Computed values

formula	space group	system	theory	remark	result	experiment
GaAlSe3	Pnma	-	r2SCAN+rVV10	-	density ρ 4.64 g/cm³; energy above the convex hull of competing phases 4 meV/atom; cohesive energy (E_coh) 3.82 eV atom⁻¹	-
Ag3PdCl7	Cm	-	r2SCAN+rVV10	-	volume 24.1 Å3/atom	-
Zr4VMo5Ir2	Amm2	-	DFT-r2SCAN	-	N(E) within ~0.4 eV of EF 0.760 states/eV per atom	-
Hg2Mo2TeO9	P21/c	-	r2SCAN shifted to the HSE06 gap	-	refractive index n along [010] at λ = 589 nm 2.41; index of refraction at 589 nm for light polarized 41° from the c-axis 2.41; principal refractive index at 589 nm (38° from a) 2.60	-
CuAu4Ga2	R-3m	-	DFT-r2SCAN	-	Cu-3d N(EF) per eV per Cu atom 0.12; Au-5d N(EF) per eV per Au atom 0.10; Ga-4s N(EF) per eV per Ga atom 0.12; Ga-4p N(EF) per eV per Ga atom 0.40	-
LiAlTa2Nb2O12	C2/m	(201) surface	RPBE	-	RPBE ΔE_ads(*H) 0.64 eV	-
Ga4SnSb2Se	I-4	-	r2SCAN+rVV10	-	bulk elastic modulus 53 GPa	-
PbCdI2Br2	C2/m	-	r2SCAN+rVV10	-	mdh* 1.6 m₀; effective density of states in the valence band at 300 K 5e+19 per cm³; VB1–VB2 splitting 0.10 eV	-
I41/amd Sn(110) on R-3m Y2C(10-14), fit 3	-	-	r2SCAN+rVV10	-	ideal work of separation (W_sep) 1.99 J/m2; shortest film–substrate distance 2.30 Å; contact potential difference V_CPD 1.69 eV	-
ZnGaAlSe4	I-4	-	DFT-r2SCAN	-	Fröhlich polaron constant α of conduction electrons 0.482; electron polaron stabilization energy 16 meV; electron polaron effective mass 0.21 m₀; hole Fröhlich coupling constant 0.943; hole-polaron binding energy Eb 31 meV	-
K4HgAs2	R-3m	neutral Hg vacancy, Hg-rich	r2SCAN+rVV10	ends as As on Hg's site beside a vacancy of As	E_form 1.80 eV	-
BaSr2As2	P-3m1	hole-type charge carriers	r2SCAN with spin–orbit coupling	-	Seebeck coefficient at 900 K and a carrier concentration of 1e+18 cm⁻³ 814 μV/K; Seebeck coefficient at 900 K and a carrier concentration of 1e+19 cm⁻³ 618 μV/K; Seebeck coefficient at 900 K and a carrier concentration of 1e+20 cm⁻³ 419 μV/K; Seebeck coefficient at 900 K and a carrier concentration of 1e+21 cm⁻³ 220 μV/K	-
C7H8O2	P2_1/c	-	DFT-HSE06	-	theoretical band gap 6.18 eV	-
Mn5Si3-type Nb5Si3	-	-	derived from the RPA on the volume (on r2SCAN's orbitals)	-	theoretical density from the RPA equilibrium volume 7.04 g/cm³	density = 7.05 g/cm³ (hexagonal, stabilized by carbon, nitrogen and boron)
FrRa2Cr2F11	I4/mmm	-	DFT-HSE06	-	theoretical smallest direct gap 5.89 eV; theoretical electronic band gap Eg with SOC included 5.86 eV	-
amorphous SiO2-Al2O3-TiO2 (molar ratio 74:15.6:10.4)	-	-	DFT-r2SCAN	a learned potential made the glass	zero-frequency dielectric constant 5.083	-
MgCd5Cl12	C2/m	-	DFT-HSE06	-	theoretical band gap 5.14 eV	-
NaZnCo2F8	Cmmm	-	r2SCAN+U	-	electron effective mass 23.00 m₀	-
ordered Sc4.5Al1.5N	P-3m1	at 16 GPa	DFT-HSE06	doubtful: the average over energy may be far from the value at the Fermi level itself, and can even change the other way	N(E) within ~0.4 eV of EF 0.557 states/eV per atom	-
HfSiO4	I4_1/amd	H at an interstitial site paired with a Ti-on-Hf substitution	DFT-HSE06	-	metastable charge-state transition level (0/1−) referenced to the VBM 5.78 eV; metastable charge-state transition level (0/1−) under the CBM 1.46 eV; metastable charge-state transition level (1−/2−) referenced to the VBM 4.71 eV; metastable charge-state transition level (1−/2−) under the CBM 2.53 eV	-
PbCdOCl2	P2_1/c	at 300 K	DFT-r2SCAN	-	3rd-order/2nd-order force ratio in percent for thermal displacements with classical statistics 22; percentage contribution of four-phonon processes to the scattering of heat-carrying phonons 13; coherence contribution to lattice thermal conductivity in percent 20	-
WRu6Al5	Cmmm	-	DFT-r2SCAN	-	lightness (L*) 72; color coordinate a* 0.00; CIELAB b* -8; chroma (C*ab) 8	-
CuHg2GaSe4(001) slab	I-42m	terminated by half a plane of Hg over 2 Se	r2SCAN+rVV10	-	Hg surface-atom displacement along the outward normal, referenced to the slab center -1.28 Å	-
Cu2HgSnTe2Se2	C2	Al-on-Sn substitution, in the growth that favours it most	r2SCAN+rVV10 with HSE06 band edges	-	defect formation energy at mid-gap 0.57 eV	-
Ta2Te3	C2/m	-	r2SCAN+D4	-	exfoliation energy (E_exf) 17.2 meV Å⁻²; exfoliation energy excluding the vdW contribution 5.19 meV Å⁻²	-
La3Ir2Ge4	C2/m	-	DFT-r2SCAN	-	ε2^inter(3 eV) 13; ε2^inter(5 eV) 9.5	-
BaCdPoO	P6_3mc	-	r2SCAN+rVV10	-	hole effective mass in the ab plane 0.49 m₀; hole effective mass along c 5.1 m₀	-
Cs4Au3Tl	Pmm2	-	DFT-r2SCAN	-	occupation n_5p per Cs atom 6.0; occupied Cs 5p band center relative to the Fermi level -10.39 eV; occupation n_5d per Au atom 9.9; occupied Au 5d band center relative to the Fermi level -3.92 eV; occupation n_6s per Tl atom 1.8; occupied Tl 6s band center relative to the Fermi level -6.62 eV	-
Ca2MgAu2Ga3	Cm	-	DFT-r2SCAN	-	unscreened plasma frequency 4.32 eV; square root of the mean-square Fermi velocity 5.98 ×10⁵ m/s; ρλ 17.4 ×10⁻¹⁶ Ω m²; ωp,min 3.68 eV; maximum plasma energy ħω_p 4.91 eV; ρλ along the most favorable axis 13.7 ×10⁻¹⁶ Ω m²	-
TaAs2	C2/m	-	HSE06 with spin–orbit coupling	-	intrinsic conductivity normalised by the scattering time τ along the axis of highest σ at 300 K 11 ×10¹⁸ per Ω m s; intrinsic conductivity normalised by the scattering time τ along the axis of highest σ at 600 K 20 ×10¹⁸ per Ω m s; intrinsic conductivity normalised by the scattering time τ along the axis of highest σ at 900 K 29 ×10¹⁸ per Ω m s; σ/τ (no doping, second principal direction, T = 300 K) 7.1 ×10¹⁸ per Ω m s; σ/τ (no doping, second principal direction, T = 600 K) 14 ×10¹⁸ per Ω m s; σ/τ (no doping, second principal direction, T = 900 K) 23 ×10¹⁸ per Ω m s	-
Sr2NBr(10-14) on a CuInSe2(110) substrate, coincidence cell 2	-	-	r2SCAN+rVV10 with HSE06 band edges	-	valence band lineup (Sr2NBr measured from CuInSe2) -0.728 eV; conduction band lineup (Sr2NBr measured from CuInSe2) 1.41 eV	-
Ta/BP(001)	-	-	DFT-r2SCAN	-	interfacial energy 0.225 J/m2	-